| Crystal | Symmetry | Case | Functional | Remark | Computed bandgap [eV] | expt. |
|---|---|---|---|---|---|---|
| SnGe₄Se₅ | C2/m | - | GAM | - | 0.29 | - |
| SnSiGe₂ | P3m1 | (0001)-plane biaxial strain: +1% | DFT-HSE06 | - | 0.00 | - |
| KCuTe | P63/mmc | (11-20) surface, 8.8 Å film | HSE12s | - | 2.57 | - |
| sphalerite zinc telluride | - | - | rev-vdW-DF2 | - | 1.04 | band gap = 2.3 eV (zincblende) |
| LiTlUSe₃ | Cmcm | - | DFT-HSE06 | - | 2.14 | - |
| BaCdNiF₆ | P3̄1c | - | DFT-HSE06 | - | 5.55 | - |
| GeSiO₄ | C222₁ | - | DFT-HSE06 | - | 6.45 | - |
| PrZnGa | P63/mmc | - | DFT-r2SCAN | 4f levels left out | 0.00 | - |
| C19Cr2Fe3O19Sb2 | P-1 | -2% uniaxial strain along [010] | Hartree-Fock | - | 7.76 | - |
| magnesium metastannate | Cmcm | - | DFT (LDA) | - | 2.30 | MgSnO3 (phase not stated): optical gap = 3.38 eV (film, direct allowed, spray-deposited from 1:1 Mg:Sn solution, annealed at 500 C, Tauc plot) |
| IrRhIn₂ | P4/mmm | - | r2SCAN+SOC | - | 0.00 | - |
| Cs2GeCl5I | I4mm | +1.5% biaxial strain in the (110) plane | HISS | - | 2.60 | - |
| NaTlZrF₆ | P3̄1c | - | DFT-r2SCAN | - | 5.97 | - |
| In₈As₇Sb | P4̄m2 | (001)-plane biaxial strain: +1.2% | DFT (LDA) | - | 0.00 | - |
| ZnAl₂GeN₄ | Pmn2₁ | - | DFT-HSE06 | - | 4.47 | - |
| Ba₃Au₃P₂ | Cmcm | - | r2SCAN+rVV10 | - | 0.00 | - |
| Ti₃Ru₅ | P6̄m2 | - | MS2 | - | 0.00 | - |
| Mg(BF4)3 | P63/m | - | DFT-HSE06 | - | 0.00 | - |
| PoSe₃ | Im3̄m | (001)-plane biaxial strain: +1.5% | PBEsol+SOC | - | 0.00 | - |
| KInSbH | R3m | (11-20) surface, 13.6 Å film | HISS | - | 1.86 | - |
| CsKH₄ | P1 | - | DFT-r2SCAN | - | 3.15 | - |
| Ag₂TaSbO₆ | Imma | - | r2SCAN+rVV10 | - | 1.50 | - |
| thallium tetrathiophosphate | Pnma | - | HSE06+D3 | - | 2.54 | band gap = 2.2 eV (from P K emission and absorption edges, error 0.3 eV, X-ray emission and absorption) |
| Rb₃LuSi₂O₇ | P6₃/mmc | - | DFT-HSE06 | - | 5.38 | - |